Calculated properties

Ba₂ThZrO₆ (P2₁/c), O monovacancy by r2SCAN, against HSE06's band edges -> O vacancy's donor level below the conduction-band bottom 1.04 eV, defect's deepest level, from the nearer band edge 2.13 eV